Simulation summary

r²SCAN predicts that the neutral point defect V_Ir (11-fold site) in In2Ir3Zr2 (R-3m) (28-atom supercell) has a density of states N(E) averaged over approximately EF ± 0.4 eV of 0.352 states/eV per atom.
r²SCAN gives TlPt4Ca (F-43m) an interband part of Im ε(ω) at a photon energy of 3 eV of 20 and an interband part of Im ε(ω) at a photon energy of 5 eV of 7.1.